{"compound": "C10H5FN2", "space_group": "P-1, triclinic", "method": "r2SCAN+rVV10", "stiffness coefficient c44 [GPa]": 8.6, "stiffness coefficient c55 [GPa]": 8.7, "stiffness coefficient c66 [GPa]": 2.9, "stiffness coefficient c14 [GPa]": 2.5, "stiffness coefficient c15 [GPa]": -4.2, "stiffness coefficient c16 [GPa]": 1.7}
{"compound": "Y2AgIn", "space_group": "P4/mmm, tetragonal", "method": "DFT (r2SCAN)", "stiffness coefficient c11 [GPa]": 117, "stiffness coefficient c12 [GPa]": 29.4, "stiffness coefficient c13 [GPa]": 55.8, "stiffness coefficient c33 [GPa]": 88.6, "stiffness coefficient c44 [GPa]": 44.0, "stiffness coefficient c66 [GPa]": 20.6}
{"compound": "Sc3IrC4", "space_group": "Immm", "method": "DFT (r2SCAN)", "stiffness coefficient c11 [GPa]": 279, "stiffness coefficient c12 [GPa]": 139, "stiffness coefficient c13 [GPa]": 89.6, "stiffness coefficient c22 [GPa]": 412, "stiffness coefficient c23 [GPa]": 155, "stiffness coefficient c33 [GPa]": 405}
{"compound": "Ag4ZnGa5", "space_group": "C2/m, monoclinic", "method": "DFT (r2SCAN)", "stiffness coefficient c46 [GPa]": 0.7}
{"compound": "Sr2Ni2Sn2N", "space_group": "C2/m, monoclinic", "method": "DFT (r2SCAN)", "stiffness coefficient c46 [GPa]": 5.3}
{"compound": "CaAu2F8", "space_group": "P4/mcc, tetragonal", "method": "DFT (r2SCAN)", "stiffness coefficient c11 [GPa]": 39.0, "stiffness coefficient c12 [GPa]": 1.2, "stiffness coefficient c13 [GPa]": 16.6, "stiffness coefficient c33 [GPa]": 61.3, "stiffness coefficient c44 [GPa]": 21.5, "stiffness coefficient c66 [GPa]": 13.9}
{"compound": "Y2CoCu", "space_group": "P21/m, monoclinic", "method": "DFT (r2SCAN)", "stiffness coefficient c44 [GPa]": 28.3, "stiffness coefficient c55 [GPa]": 18.7, "stiffness coefficient c66 [GPa]": 25.6, "stiffness coefficient c15 [GPa]": -8.2, "stiffness coefficient c25 [GPa]": -1.1, "stiffness coefficient c35 [GPa]": -0.2}
{"compound": "CuAl", "space_group": "Pnma, orthorhombic", "method": "DFT (r2SCAN)", "stiffness coefficient c44 [GPa]": 88.5, "stiffness coefficient c55 [GPa]": 59.3, "stiffness coefficient c66 [GPa]": 77.0}
{"compound": "ScAl7N8", "space_group": "Cm, monoclinic", "method": "DFT (r2SCAN)", "stiffness coefficient c46 [GPa]": 3.3}
{"compound": "NbVFe2Sb2", "space_group": "Pm", "method": "DFT (r2SCAN)", "stiffness coefficient c11 [GPa]": 213, "stiffness coefficient c12 [GPa]": 101, "stiffness coefficient c13 [GPa]": 51.9, "stiffness coefficient c22 [GPa]": 219, "stiffness coefficient c23 [GPa]": 52.6, "stiffness coefficient c33 [GPa]": 264}
{"compound": "La2Mo2O9", "space_group": "P1, triclinic", "method": "DFT (r2SCAN)", "stiffness coefficient c24 [GPa]": -5.9, "stiffness coefficient c25 [GPa]": -20.9, "stiffness coefficient c26 [GPa]": 9.2, "stiffness coefficient c34 [GPa]": 4.7, "stiffness coefficient c35 [GPa]": -5.6, "stiffness coefficient c36 [GPa]": 4.0}
{"compound": "Cs3MnBr5", "space_group": "I4/mcm, tetragonal", "method": "r2SCAN+U+rVV10", "stiffness coefficient c11 [GPa]": 21.2, "stiffness coefficient c12 [GPa]": 7.7, "stiffness coefficient c13 [GPa]": 11.7, "stiffness coefficient c33 [GPa]": 22.4, "stiffness coefficient c44 [GPa]": 11.6, "stiffness coefficient c66 [GPa]": 8.7}
{"compound": "La3CdAlS7", "space_group": "P63, hexagonal", "method": "DFT (r2SCAN)", "stiffness coefficient c11 [GPa]": 103, "stiffness coefficient c12 [GPa]": 36.3, "stiffness coefficient c13 [GPa]": 46.7, "stiffness coefficient c33 [GPa]": 63.3, "stiffness coefficient c44 [GPa]": 36.0}
{"compound": "Hf2NiGe", "space_group": "P21/m, monoclinic", "method": "DFT (r2SCAN)", "stiffness coefficient c11 [GPa]": 296, "stiffness coefficient c12 [GPa]": 97.8, "stiffness coefficient c13 [GPa]": 88.3, "stiffness coefficient c22 [GPa]": 228, "stiffness coefficient c23 [GPa]": 140, "stiffness coefficient c33 [GPa]": 208}
{"compound": "Pb3Zn3WO6(PO4)2", "space_group": "P321", "method": "DFT (r2SCAN)", "stiffness coefficient c11 [GPa]": 122, "stiffness coefficient c12 [GPa]": 57.8, "stiffness coefficient c13 [GPa]": 65.8, "stiffness coefficient c33 [GPa]": 141, "stiffness coefficient c44 [GPa]": 30.1, "stiffness coefficient c14 [GPa]": 0.1}
{"compound": "Ag6SnF12", "space_group": "R-3, rhombohedral", "method": "DFT (r2SCAN)", "stiffness coefficient c11 [GPa]": 75.9, "stiffness coefficient c12 [GPa]": 54.9, "stiffness coefficient c13 [GPa]": 53.6, "stiffness coefficient c33 [GPa]": 81.9, "stiffness coefficient c44 [GPa]": 8.5, "stiffness coefficient c14 [GPa]": 0.4}